Simulation summary

tetragonal HfNbO4 (I4_1md) was studied in PBEsol, where its largest local moment equals 0.45 μ_B, its μ0M equals 0.16 T, its magnitude of the spin polarization at the Fermi level equals 90 % and its magnetic energy difference ΔE = E_other − EFM (lowest-energy other order) equals 19 meV per magnetic atom. tetragonal Ti5TaBi2 (P4/mmm) was studied in r2SCAN, where its largest local moment equals 0.73 μ_B, its μ0M equals 0.00 T, its magnitude of the spin polarization at the Fermi level equals 0.00 % and its magnetic energy difference ΔE = E_other − EFM (lowest-energy other order) equals -25 meV per magnetic atom. Within r2SCAN, monoclinic Fe2CoNi3Pt3 (C2) is found to have a largest local moment of 3.25 μ_B, a μ0M of 1.17 T, a magnitude of the spin polarization at the Fermi level of 60 % and a magnetic energy difference ΔE = E_other − EFM (lowest-energy other order) of 67 meV per magnetic atom. Within r2SCAN+U+rVV10, orthorhombic SrCaCuO2I2 (Cmcm) is found to have a largest local moment of 0.59 μ_B, a μ0M of 0.00 T and a magnetic energy difference ΔE = E_other − EFM (lowest-energy other order) of -165 meV per magnetic atom.